Calculated properties

Task: estimate the DFT (r2SCAN) result for elpasolite K2NaCrF6.
Answer: net moment 0.00 μB/formula unit

Task: estimate the hybrid DFT (HSE06) result for ThO(OH)Cl in P3m1, trigonal.
Answer: total spin moment per formula unit 0.00 μB

Task: estimate the PBE+U result for Na2MnZnF6 in P4/mmm, tetragonal.
Answer: total magnetic moment per formula unit 0.00 μB

Q: What does DFT (r2SCAN) give for CoNi4Rh6Be4Al in P4/mmm (remark: the magnetic order is undecided)?
A: The net magnetic moment is 6.13 μB per formula unit.

Task: estimate the DFT (r2SCAN) result for Ta4MnGe in P4/mcc.
Answer: total magnetic moment 0.00 μB per formula unit

Task: estimate the r²SCAN+U result for TlCeBr4 in C2/c, monoclinic.
Answer: magnetic moment 1.00 μB/formula unit

Q: What does r²SCAN+U give for U3O7S in Pm, monoclinic?
A: The net magnetic moment is 0.00 μB per formula unit.

Q: What does DFT (PBEsol) give for CsCrF3 in C2/m, monoclinic (remark: another spin order may be lower)?
A: The total spin moment per formula unit is 4.0 μB.

Task: estimate the DFT (r2SCAN) result for NaPtP in P2_13, cubic.
Answer: magnetic moment 0.00 μB per formula unit

Q: What does r²SCANh give for CuZn7Al7GeP8S8 in R3m, rhombohedral?
A: The total spin moment is 0.00 μB per formula unit.

Q: What does r²SCAN+rVV10 give for LiSrCuSnSe4 in I-4, tetragonal?
A: The magnetic moment per formula unit is 0.00 μB.

Task: estimate the PBE+U result for LaMn3V4O12 in C2/m, monoclinic (remark: the magnetic order is undecided).
Answer: net magnetic moment 10.0 μB per formula unit

Task: estimate the DFT (r2SCAN) result for CaIrO3 in Cmcm, orthorhombic.
Answer: total spin moment 0.00 μB per formula unit

Q: What does r²SCAN+rVV10 give for LiLa2RuO6 in R-3?
A: The magnetic moment is 0.00 μB/formula unit.

Q: What does DFT (r2SCAN) give for GdPtHgMg in F-43m, cubic (remark: another spin order may be lower)?
A: The magnetic moment is 7.27 μB per formula unit.

Task: estimate the DFT (LDA) result for CoNi3 in I4/mmm, tetragonal.
Answer: net magnetic moment 3.41 μB per formula unit

Q: What does DFT (r2SCAN) give for Ta48CrSi15 in P1, triclinic (remark: the magnetic order is undecided)?
A: The net magnetic moment is 2.07 μB per formula unit.

Task: estimate the hybrid DFT (HSE06) result for NaZnP in P6_3/mmc, hexagonal.
Answer: total spin moment 0.00 μB/formula unit

Q: What does DFT (r2SCAN) give for Lu3(BO3)(CO3)3 in R32?
A: The net magnetic moment per f.u. is 0.00 Bohr magnetons.

Task: estimate the r²SCAN+rVV10 result for RhTe2 in Pa-3.
Answer: total spin moment 0.00 μB/formula unit

Q: What does r²SCAN+rVV10 give for MoOBr2 in Immm, orthorhombic?
A: The magnetic moment per formula unit is 0.00 μB.

Task: estimate the r²SCAN+D4 result for Sb24BAs7S48 in Cm.
Answer: net moment 0.00 μB/formula unit

Q: What does DFT (r2SCAN) give for Eu2RhIrSn4 in Amm2, orthorhombic?
A: The net moment is 13.86 μB/formula unit.

Q: What does r²SCAN+rVV10 give for CeZnPO in R-3m?
A: The total spin moment is 0.00 μB/formula unit.